Simulation summary

compound & symmetry & theory & volume of the conventional unit cell (Z = 1) [Å³] & volume per atom [Å³] \\
\hline
Al7P3Sb2As2 & P1 & GFN1-xTB (tight binding) & 310.8 & 22.20 \\